First-principles data

NaCoHfS3 (P21/m)
functional: r2SCAN
valence band effective density of states Nv at 300 K: 1.2e+20 cm⁻³
valence-band separation Ev1 − Ev2 within the VBM spin channel: 0.06 eV
E_VBM − E_VBM(opposite spin): 0.04 eV

Hf2 Ni2 P4 Pd2 Zr1 (Pm)
functional: r2SCAN
density of states at the Fermi energy: 0.17 per eV per atom

Ba1 O5 Ti2 (C2)
functional: r2SCAN
single-crystal elastic constant C46: -15.5 GPa

orthorhombic-I ZrO2 (Pbca)
functional: r²SCAN0
formation energy from the elements: -3.8 eV/atom
measured: ZrO2 (monoclinic, P21/c): formation enthalpy = -1094.3 kJ/mol (298 K)

wurtz-stannite Cu₂ZnSiS₄, Vac_S[0] center, site 2a at 0 0.68 0.34, S-rich
functional: r2SCAN
unrelaxed defect formation energy: 3.91 eV
change in net magnetic moment: 0.0 μB

CaPd6In5 (Cmmm)
functional: r2SCAN
unscreened Drude ħω_p: 6.02 eV
lowest bare plasma energy over all polarisations: 5.69 eV
energy of the lowest-lying plasmon: 11.66 eV
plasmonic FOM (−Re ε/Im ε) at 633 nm: 0.39
solar absorptance αs (opaque): 33 %
luminous transmittance of a 10 nm thick film: 41 %

Cs1 Hg1 Li1 Te2 (I-4m2), La_Hg center
functional: r²SCAN+rVV10 with HSE06 band edges
transition level ε(+/0) measured from the VBM: 1.49 eV
transition level ε(+/0) measured down from the CBM: 0.01 eV

K2LaPuO4 (P2/m)
functional: HSE06
computed minimum direct band gap: 2.64 eV

CaCl₂·6H₂O (P321)
functional: r²SCAN+rVV10
single-crystal elastic constant C11: 50.8 GPa
single-crystal elastic constant C12: 30.4 GPa
single-crystal elastic constant C13: 14.9 GPa
single-crystal elastic constant C33: 38.2 GPa
single-crystal elastic constant C44: 14.5 GPa
single-crystal elastic constant C14: -0.9 GPa

(100)-oriented Cd1 Co1 O1 S1 surface (P4/nmm), 11.2 Å film
functional: PBEsol+DMFT
maximum dynamically screened moment of a d shell in the paramagnetic state: 2.628 μB
largest equal-time local magnetic moment of any d shell: 2.696 μB

Ge2 In2 O7 (Fd-3m), holes
functional: HSE06 + SOC
S at carrier concentration 1e+18 cm⁻³ and T = 900 K: 868 uV/K
S at carrier concentration 1e+19 cm⁻³ and T = 900 K: 669 uV/K
S at carrier concentration 1e+20 cm⁻³ and T = 900 K: 471 uV/K
S at carrier concentration 1e+21 cm⁻³ and T = 900 K: 270 uV/K

Lu5 Si3 (P6₃/mcm)
functional: Eliashberg theory (on r²SCAN's linear response, with PBEsol's spin-orbit correction)
Sommerfeld constant from r2SCAN with any spin-orbit coupling correction included: 11.10 mJ/(mol K²)
superconducting transition temperature from anisotropic Eliashberg theory in r2SCAN, including any correction for spin-orbit coupling: 0.0 K
electron-phonon interaction constant λ: 0.27
r2SCAN superconducting transition temperature from isotropic Eliashberg theory including any spin-orbit correction: 0.0 K
λ × mean-squared phonon energy from r2SCAN (SOC correction included, if any): 101 meV²
logarithmic average phonon frequency ω_log: 13.1 meV

O4 Se8 Sm7 V1 (Pbam)
functional: r2SCAN
electron density-of-states effective mass: 5.0 m_0
conduction band effective density of states Nc at 300 K: 2.8e+20 cm⁻³
separation between the lowest conduction band and the next one of the same spin: 0.00 eV
energy distance to the bottom of the conduction band of opposite spin: 0.50 eV
hole effective mass: 18 m_0
valence-band density-of-states effective mass: 7.9 m_0

PbTiO3 (R-3c)
functional: r2SCAN
electron density-of-states effective mass: 6.3 m_0
conduction band effective density of states Nc at 300 K: 3.9e+20 cm⁻³
energy separation between the two lowest conduction bands: 0.00 eV
hole effective mass: 0.53 m_0
valence-band density-of-states effective mass: 1.2 m_0
valence band effective density of states Nv at 300 K: 3.3e+19 cm⁻³

Be35 O36 Re1 (P3m1)
functional: r2SCAN
total magnetic moment per atom: 0.1 Bohr magnetons per atom

O12 Ru1 Sm6 (R-3)
functional: r2SCAN
remark: 4f levels left out
computed Eg: 0.1 eV